Task: estimate the r2SCAN+SOC result for Y4Te3SeS3 (space group C2, #5).
Answer: conventional cell volume 626.2 Å³, number of formula units Z 2 and volume per atom 28.47 Å³

Q: What does DFT (r2SCAN) give for LaIrAl (space group Pnma)?
A: The conventional cell volume (Z = 4) is 252.2 Å³ and the volume per atom is 21.02 Å³.

Q: What does r2SCAN+D4 give for Hg3ZnBr4 (space group C2/m)?
A: The conventional cell volume is 934.1 Å³ and the number of formula units Z is 4.

Q: What does DFT (LDA) give for InGaAlP3 (space group P3m1, #156)?
A: The conventional cell volume is 128.9 Å³ and the number of atoms in the cell is 6.

Q: What does WC give for yttrium orthovanadate (space group I41/amd, #141)?
A: The conventional cell volume is 316.7 Å³ and the number of atoms in the cell is 24.

Q: What does r2SCAN+rVV10 give for HfWS2Te2 (space group P3m1, #156)?
A: The conventional cell volume (6 atoms) is 141.9 Å³.

Task: estimate the PET-OMAD-S (machine-learned potential) result for Ta3CN2 (space group P-62m).
Answer: conventional cell volume 64.94 Å³ and number of formula units Z 1

Task: estimate the RPBE result for omega-niobium.
Answer: conventional cell volume 56.19 Å³ and number of atoms in the cell 3